With DFT-r2SCAN, we obtain for TaSbO5 (space group Pm) a volume of the conventional unit cell of 95.56 Å³, a number of atoms in the cell of 7 and a volume per atom of 13.65 Å³.
Calculations on Hg2Be3S4Se (space group I-4m2) with PET-MAD-S 1.6 (machine-learned potential) yield a volume of the conventional unit cell of 380.7 Å³, a number of formula units Z of 2 and a volume per atom of 19.04 Å³.
With DFT-r2SCAN, we obtain for MgAl2Zr7N11 (space group Cm) a volume of the conventional unit cell (Z = 6) of 1550 Å³.
Calculations on HgZnSeS (space group P3m1) with PET-OMat-S+D3(BJ) (machine-learned potential) yield a volume of the conventional unit cell of 96.94 Å³ and a number of atoms in the cell of 4.
With vdW-DF-cx, we obtain for RbCuZrSe3 (space group Cmcm) a volume of the conventional unit cell of 590.6 Å³ and a number of formula units Z of 4.
Calculations on Mg2Ga2S5 (space group P-3m1) with r2SCAN+rVV10 yield a volume of the conventional unit cell (9 atoms) of 178.5 Å³ and a volume per atom of 19.84 Å³.
With DFT-r2SCAN, we obtain for Ca3Ag3As2Sb (space group P-62m) a volume of the conventional unit cell (Z = 1) of 202.4 Å³ and a volume per atom of 22.49 Å³.
With DFT-r2SCAN, we obtain for Zr2Ni3Pd6Sn (space group P63/mmc) a volume of the conventional unit cell of 359.5 Å³ and a number of formula units Z of 2.
Calculations on RhPS (space group P213) with DFT-r2SCAN yield a volume of the conventional unit cell of 181.7 Å³ and a number of atoms in the cell of 12.
Calculations on PbCdSnTe3 (space group P3m1) with PET-OMat-S (machine-learned potential) yield a volume of the conventional unit cell of 194.1 Å³ and a number of atoms in the cell of 6.
With MACE-MPA-0+D3(BJ) (machine-learned potential), we obtain for MgIn2Se4 (magnesium indium selenide) (space group I-4) a volume of the conventional unit cell of 392.1 Å³ and a number of atoms in the cell of 14.
With r2SCAN+D3(BJ), we obtain for K2CdSnS4 (space group I-42m) a volume of the conventional unit cell (16 atoms) of 398.4 Å³.